Computed values

Q: What does r2SCAN+rVV10 give for C$_{20}$H$_{10}$N$_{4}$O$_{2}$ (P$\bar{1}$)?
A: The modulus of rigidity is 7.6 GPa, the Young's modulus E is 20.0 GPa, the Poisson's ratio is 0.32, the mass density is 1.60 g cm⁻³, the bulk modulus of elasticity is 15.7 GPa and the elastic anisotropy (universal index) is 15.

Q: What does hybrid DFT (HSE06) give for BaAlBrCl$_{4}$ (C2/m)?
A: The calculated lowest direct bandgap is 5.37 eV and the calculated E$_{g}$ (with SOC) is 5.29 eV.

Task: estimate the r2SCAN+rVV10 with HSE06 band edges result for F substituting for Te in Cu$_{2}$HgGeTe$_{2}$Se$_{2}$ (C2).
Answer: ε(+1/0) − E$_{v}$ 0.42 eV and E$_{c}$ − ε(+1/0) 0.00 eV

Q: What does DFT (r2SCAN) give for Hf$_{3}$Zr$_{2}$ (Cmcm)?
A: The elastic tensor component C$_{44}$ is 50.0 GPa, the elastic tensor component C$_{55}$ is 50.0 GPa and the elastic tensor component C$_{66}$ is 53.7 GPa.